DFT results

Within GGA-PBEsol, CaNiCu2 (R3m) is found to have a volume of the unit cell (hexagonal axes) of 204.7 Å³ and a number of atoms in the cell of 12.

Within PET-OMAD-S (machine-learned potential), CdSb (cadmium antimonide) (Fm-3m, no. 225) is found to have a unit-cell volume of 207.6 Å³ and a number of atoms in the cell of 8.

Within GGA-PBE, Ni2PrSb2 (I4/mmm, no. 139) (remark: not the ground state) is found to have a cell volume V (Z = 2) of 206.0 Å³.

Mg3EuLa2 (P-3m1, no. 164) was studied in r²SCAN, where its unit cell volume equals 191.6 Å³ and its number of formula units Z equals 1.

Within r²SCAN, HgOs (P4/mmm, no. 123) is found to have a cell volume of 34.74 Å³ and a number of formula units Z of 1.

Nb2GaC MAX phase (P63/mmc) was studied in r²SCAN, where its unit cell volume equals 115.6 Å³, its number of atoms in the cell equals 8 and its volume per atom equals 14.45 Å³.

Within optB86b-vdW, zinc blende scandium nitride is found to have a volume of the unit cell (8 atoms) of 115.5 Å³.

Within r2SCAN+D3(BJ), Zn3CdMgTe5 (R3m, no. 160) is found to have a unit cell volume (hexagonal axes) of 908.9 Å³, a number of atoms in the cell of 30 and a volume per atom of 30.30 Å³.

Within r²SCAN, In2Sc2GaN5 (C2/m, no. 12) is found to have a unit cell volume of 231.8 Å³ and a number of formula units Z of 2.

Within PET-OMAD-S+D3(BJ) (machine-learned potential), GaSe (gallium selenide) (C2/m, no. 12) is found to have a cell volume V of 544.2 Å³ and a number of formula units Z of 12.

NbNiLi4O6 (C2, no. 5) was studied in r2SCAN+U, where its volume of the unit cell equals 213.6 Å³ and its number of formula units Z equals 2.

Within r2SCAN+rVV10, Pb3SSe2 (C2/c, no. 15) is found to have a unit-cell volume of 672.8 Å³ and a number of atoms in the cell of 24.

BaZnBe2B2O6F2 (P-3, no. 147) was studied in HSE, where its unit cell volume (14 atoms) equals 142.2 Å³ and its volume per atom equals 10.16 Å³.

CuSe (copper(II) selenide) (F-43m, no. 216) was studied in GGA-PBEsol, where its unit cell volume (8 atoms) equals 158.4 Å³.

Within HSE, MoVTi2N2 (Imm2, no. 44) is found to have a unit-cell volume of 140.1 Å³ and a number of formula units Z of 2.

Within PET-OMat-S+D3(BJ) (machine-learned potential), GaIn4P4Sb (Imm2, no. 44) is found to have a unit cell volume of 522.0 Å³, a number of atoms in the cell of 20 and a volume per atom of 26.10 Å³.

Ga4CuIrSr2 (Amm2, no. 38) was studied in r²SCAN, where its cell volume V equals 336.8 Å³ and its number of formula units Z equals 2.

Li7N2Cl (R-3m, no. 166) was studied in r²SCAN, where its volume of the unit cell (hexagonal axes, 30 atoms) equals 354.3 Å³.

YBS3 (C2/m, no. 12) was studied in r2SCAN+D3(BJ)-ATM, where its unit cell volume equals 359.1 Å³, its number of formula units Z equals 4 and its volume per atom equals 17.96 Å³.

Within r²SCAN, Ca3SeO6 (R-3, no. 148) is found to have a unit-cell volume (hexagonal axes, 30 atoms) of 365.1 Å³.

ZnSrPF (P4/nmm, no. 129) was studied in r²SCAN, where its conventional cell volume (8 atoms) equals 145.2 Å³.

Within DFT-LDA, IrPt2NiSi4 (Pm) is found to have a unit-cell volume of 109.9 Å³ and a number of atoms in the cell of 8.

Within GFN1-xTB (tight binding), AlGaInAs3 (P3m1, no. 156) is found to have a cell volume V (Z = 1) of 143.1 Å³ and a volume per atom of 23.85 Å³.

Zr4CO (P2/m, no. 10) was studied in MS-B86bl, where its unit cell volume (Z = 1) equals 100.3 Å³ and its volume per atom equals 16.72 Å³.